{"compound": "Al3IrZr2", "space_group": "P63/mmc", "method": "r²SCAN", "surface energy of the lowest termination of the easiest face [J/m²]": 1.69}
{"compound": "ScTaC2", "space_group": "R-3m", "method": "r²SCAN", "surface energy of the lowest termination of the easiest face [J/m²]": 1.63, "work function of the lowest termination of the easiest face [eV]": 4.14}
{"compound": "Au5MgBa3", "space_group": "Pmmn", "method": "r²SCAN", "surface energy of the lowest termination of the easiest face [J/m²]": 0.33, "work function of the lowest termination of the easiest face [eV]": 2.03}